compound & space group & method & plasma frequency [eV] & v$_{F}$,rms [×10⁵ m/s] & product of resistivity and mean free path [×10⁻¹⁶ Ω m²] & min. plasma freq. [eV] & Drude plasma energy (maximum over directions) [eV] & electrical resistivity times electron mean free path (ρ·λ) for transport along the best axis [×10⁻¹⁶ Ω m²] \\
\hline
orthorhombic Ca$_{3}$Ir$_{6}$P$_{5}$ & Pmmn & DFT (r2SCAN) & 2.34 & 3.20 & 32.4 & 1.48 & 3.02 & 19.5 \\
hexagonal SrAu$_{2}$In & P6$_{3}$/mmc & DFT (r2SCAN) & 5.78 & 8.77 & 13.9 & 3.73 & 6.57 & 11.4 \\